First-principles data

[r2SCAN] MgNiF₆ in #148: total magnetic moment per formula unit = 0.00 μB
[r²SCAN+rVV10] Bi₅S₈ in #216: total magnetic moment per formula unit = 0.86 μB
[PBE] Re₂TcC in #164: total magnetic moment per formula unit = 0.00 μB
[r2SCAN] LiPdSb in #194: total magnetic moment per formula unit = 0.00 μB
[r2SCAN] Y₂W₃O₁₂ in #14: total magnetic moment per formula unit = 0.00 μB
[r²SCAN+U] tetragonal RbCrF₃ perovskite: total magnetic moment per formula unit = 0.00 μB
[r2SCAN] MoFeBe in #63: total magnetic moment per formula unit = 2.18 μB
[r²SCAN+U] K₃FeO₂(O₂) in #15: total magnetic moment per formula unit = 0.00 μB
[PBE] Fe₂MnNi in #156 (remark: another spin order may be lower): total magnetic moment per formula unit = 2.22 μB
[revPBE] FePt₉ in #187 (remark: another spin order may be lower): total magnetic moment per formula unit = 3.82 μB
[optB86b-vdW] FePtNi₁₀ in #12 (remark: another spin order may be lower): total magnetic moment per formula unit = 9.24 μB
[r2SCAN] Ti2Ge3Si in Pmma: total magnetic moment per formula unit = 0.00 μB
[r²SCAN+rVV10] Ni₂TaTe₂S in #11: total magnetic moment per formula unit = 0.00 μB
[WC] CoFe in #129: total magnetic moment per formula unit = 3.90 μB
[HSE06] BeO in #225: total magnetic moment per formula unit = 0.00 μB
[r2SCAN] SrInRhO₄ in #26: total magnetic moment per formula unit = 0.00 μB
[rev-vdW-DF2] 2H-LiNbS₂: total magnetic moment per formula unit = 0.00 μB
[r2SCAN] PdCuZn₃ in #107: total magnetic moment per formula unit = 0.00 μB
[PBE] Co₃Cd₄ in #12 (remark: another spin order may be lower): total magnetic moment per formula unit = 3.80 μB
[r2SCAN] spinel ZnIn₂O₄: total magnetic moment per formula unit = 0.00 μB
[r2SCAN] TbTiVN4 in P4/nmm (remark: 4f moments left out): total magnetic moment per formula unit = 0.00 μB
[TM] UCu₂P₂ in #164 (remark: other calculations of this phase find no net moment): total magnetic moment per formula unit = 2.0 μB
[r²SCAN+rVV10] Fr₂KSb in #31: total magnetic moment per formula unit = 0.00 μB
[HSE06] AgFeRh₄Ga₂ in #123: total magnetic moment per formula unit = 5.16 μB
[r2SCAN] Sr₂FeO₃ in #71: total magnetic moment per formula unit = 0.00 μB
[r2SCAN] Dy₃CS₂ in #71 (remark: 4f moments left out): total magnetic moment per formula unit = 0.00 μB
[r2SCAN] Ti₄CO in #119: total magnetic moment per formula unit = 0.00 μB
[r2SCAN] Si₃P₂S₃ in #225: total magnetic moment per formula unit = 0.00 μB
[r2SCAN] Rb₄CuSi₂O₇ in #2: total magnetic moment per formula unit = 0.00 μB
[r²SCAN+rVV10] Mo₃TeSe₃ in #148: total magnetic moment per formula unit = 0.00 μB
[rev-vdW-DF2] ZrMnNi4Te6 in Pm (remark: another spin order may be lower): total magnetic moment per formula unit = 1.63 μB
[r2SCAN] WB₄ in #194: total magnetic moment per formula unit = 0.00 μB